First-principles data

Crystal; Symmetry; Theory; ΔE_hull [meV per atom]; Atomisation energy per atom [eV per atom]; Density [g cm⁻³]; Formation enthalpy with spin-orbit coupling [eV per atom]
Ga2CuLiTe4; I-4, tetragonal; r2SCAN+rVV10; 10; 3.24; 5.35; -0.501